Calculated properties

CuNi<sub>2</sub>VTi<sub>4</sub> (#123); DFT-r2SCAN; unit cell volume (8 atoms): 112.6 Å³
ordered Ba<sub>0.5</sub>Sr<sub>0.5</sub>WO<sub>4</sub> (#82); DFT (LDA); cell volume V (24 atoms): 356.8 Å³
CoPtCu6 (P-6m2); DFT-PBE; unit-cell volume: 99.72 Å³; number of atoms in the cell: 8
Zr<sub>2</sub>CSi (#26); DFT-PBEsol; unit cell volume (Z = 2): 114.6 Å³; volume per atom: 14.33 Å³
Cs<sub>5</sub>NiO<sub>6</sub> (#2); r²SCAN+U; volume of the conventional unit cell: 1194 Å³; number of atoms in the cell: 48
LaNiO2 (P4/mmm); DFT-r2SCAN (remark: doubtful); volume of the unit cell (4 atoms): 52.52 Å³
Ag<sub>2</sub>Tm<sub>5</sub>Na<sub>3</sub>Te<sub>10</sub> (#164); HSEsol; unit-cell volume: 577.0 Å³; number of atoms in the cell: 20
Ni<sub>5</sub>Fe<sub>2</sub>Mo (#139); DFT-PBEsol (remark: doubtful); unit cell volume (16 atoms): 178.2 Å³